Calculated properties

Task: estimate the HSE06 hybrid DFT result for In₃Ga₃N₅As [P3m1] (remark: doubtful: it includes the strain energy of another functional's geometry).
Answer: formation energy -0.12 eV per atom

Q: What does r2SCAN meta-GGA give for Ca₃NiZn [C2/m]?
A: The D(EF) is 0.65 per eV per atom.

Q: What does r2SCAN meta-GGA give for Mg₃TiPt₁₂ [P4/mmm]?
A: The formation energy is -0.72 eV per atom.

Q: What does PET-OMat-S (machine-learned potential) give for MoNi₇ [P6̄m2] (-0.5% isotropic strain within the (0001) plane)?
A: The mean atomic volume is 11.2 A^3/atom.

Task: estimate the r2SCAN meta-GGA result for La₃RuSn [Pnma].
Answer: mean atomic volume 32.0 A^3/atom

Task: estimate the r2SCAN+rVV10 result for Na5I4Cl [I4/mmm].
Answer: hole eff. mass (ab plane) 1.3 mₑ

Q: What does r2SCAN meta-GGA give for La3Au2Si4 [C2/m]?
A: The theoretical bandgap energy is 0.00 eV.

Q: What does r2SCAN meta-GGA give for Pt on Si's site next to interstitial F in diamond cubic Si [Fd-3m]?
A: The pairing energy for Pt_Si⁰ + Fᵢ⁺ ⇌ (Pt_Si-Fᵢ)⁺ (isolated defects minus complex) is 0.74 eV, the pairing energy for Pt_Si⁻ + Fᵢ⁺ ⇌ (Pt_Si-Fᵢ)⁰ (isolated defects minus complex) is 0.92 eV and the pairing energy for Pt_Si⁰ + Fᵢ⁻ ⇌ (Pt_Si-Fᵢ)⁻ (isolated defects minus complex) is 0.86 eV.